Calculated properties

cubic ZnTe; DFT (PBE); unit cell volume 235.7 Å³; number of atoms in the cell 8
hexagonal In3CoSc3Ge2 (P-62m); r2SCAN meta-GGA; unit cell volume 172.8 Å³; number of formula units Z 1
triclinic GaAgClBr3 (P1); HSE06 hybrid DFT; unit cell volume 211.5 Å³; number of formula units Z 1
bct Si (I4/mmm); DFT (PBEsol); unit cell volume 169.4 Å³; number of atoms in the cell 8